Computed values

[optB86b-vdW] BrClSn (space group Amm2): cell volume V = 503.8 Å³, number of formula units Z = 6
[DFT-PBEsol] Pb2SrTe3 (space group P-3m1): unit-cell volume = 206.4 Å³, number of atoms in the cell = 6
[DFT-r2SCAN] N6Nb4VZr (space group R3): unit-cell volume (hexagonal axes, Z = 3) = 379.7 Å³
[DFT-r2SCAN] Nb3GaC (space group Cmcm): unit cell volume (Z = 4) = 297.4 Å³, volume per atom = 14.87 Å³
[DFT-PBEsol] Na3NbS2Se2 (space group Fmm2): cell volume = 759.8 Å³, number of atoms in the cell = 32
[DFT-r2SCAN] CuPt3Sr3 (space group C2/m): unit cell volume = 694.4 Å³, number of atoms in the cell = 28, volume per atom = 24.80 Å³
[PET-MAD-S 1.6 (machine-learned potential)] B2CaS4 (space group I4/m): volume of the conventional unit cell = 262.6 Å³, number of formula units Z = 2
[r2SCAN+rVV10] Cs3SbSe4 (space group Pnma): conventional cell volume = 1260 Å³, number of atoms in the cell = 32
[PET-OMAD-S+D3(BJ) (machine-learned potential)] Al2Mg2Se3Te2 (space group P-3m1): unit cell volume (9 atoms) = 220.0 Å³, volume per atom = 24.44 Å³
[DFT-r2SCAN] SmGaN (space group P4/nmm): volume of the conventional unit cell = 97.80 Å³, number of formula units Z = 2
[DFT-r2SCAN] Li3VO4 (space group I-42m): unit cell volume (Z = 2) = 167.8 Å³, volume per atom = 10.49 Å³
[rMS-RPBEl] SrCd3Ga2 (space group P6/mmm): unit cell volume (Z = 1) = 144.0 Å³
[DFT-r2SCAN] In3ZrSn3O12 (space group R3): conventional cell volume (hexagonal axes, Z = 3) = 711.4 Å³
[DFT-PBEsol] TiF3 (space group Pm-3m): cell volume V (Z = 1) = 59.57 Å³, volume per atom = 14.89 Å³
[DFT (LDA)] nickel monosilicide (space group Fm-3m): volume of the unit cell (Z = 4) = 100.8 Å³
[DFT-PBEsol] paramontroseite vanadium dioxide (space group Pnma): volume of the conventional unit cell = 125.0 Å³, number of atoms in the cell = 12
[WC] CsInS2 (space group I4/mcm): unit cell volume = 465.8 Å³, number of formula units Z = 4
[SevenNet-0 (machine-learned potential)] B1 lead(II) selenide: unit-cell volume (8 atoms) = 241.0 Å³
[r2SCAN+rVV10] Al3CaO16RbSi5 (space group P-1): volume of the conventional unit cell (52 atoms) = 717.6 Å³
[DFT (LDA)] InAlN2 (space group P3m1): volume of the unit cell (4 atoms) = 50.52 Å³, volume per atom = 12.63 Å³
[MACE-MPA-0+D3(BJ) (machine-learned potential)] KLaO6Ti2 (space group I-42m): cell volume V (20 atoms) = 237.1 Å³, volume per atom = 11.85 Å³
[DFT-HSE06] Au2BaSb2 (space group P21/m): unit cell volume (10 atoms) = 265.9 Å³
[DFT-r2SCAN] Au4CuRb (space group P-6m2): unit cell volume = 126.8 Å³, number of formula units Z = 1, volume per atom = 21.13 Å³
[PET-OMat-S (machine-learned potential)] Co5NiTi (space group P4/mmm): cell volume V = 85.89 Å³, number of atoms in the cell = 7, volume per atom = 12.27 Å³
[HISS] MnOZr3 (space group Pm-3m): unit-cell volume = 88.53 Å³, number of atoms in the cell = 5
[PET-OMAD-S (machine-learned potential)] CaSnZn (space group P63/mmc): cell volume (Z = 2) = 142.5 Å³
[GFN1-xTB (tight binding)] InGa4AsP4 (space group I-4): cell volume V = 462.6 Å³, number of formula units Z = 2
[PET-OMat-S (machine-learned potential)] PtAu (space group P-6m2): cell volume V (Z = 1) = 33.43 Å³, volume per atom = 16.72 Å³
[DFT-r2SCAN] Cr2FeIrN (space group Pmm2): volume of the conventional unit cell = 58.65 Å³, number of formula units Z = 1
[DFT-r2SCAN] Ca2Pt6AlB (space group R-3m): volume of the unit cell (hexagonal axes, 30 atoms) = 529.2 Å³, volume per atom = 17.64 Å³
[DFT (LDA)] ordered Mg0.5Hg0.5Se (space group P3m1): cell volume (4 atoms) = 109.6 Å³, volume per atom = 27.40 Å³
[PBE+U] Ca4Cr6O16W (space group C2): volume of the conventional unit cell (Z = 2) = 909.9 Å³